cubic Ca3Ga (space group #225)
functional: DFT (r2SCAN)
cell volume V (16 atoms): 484.8 Å³
volume per atom: 30.30 Å³